{"compound": "FeNiRhGa", "space_group": "F-43m, #216", "method": "r2SCAN", "CIELAB lightness L*": 77, "CIELAB red-green coordinate a*": 1, "color parameter b*": -5, "CIELAB chroma C*": 5}
{"compound": "MoAl", "space_group": "Fd-3m, #227", "method": "r2SCAN", "CIELAB lightness L*": 76, "CIELAB red-green coordinate a*": 11, "color parameter b*": 2, "CIELAB chroma C*": 11}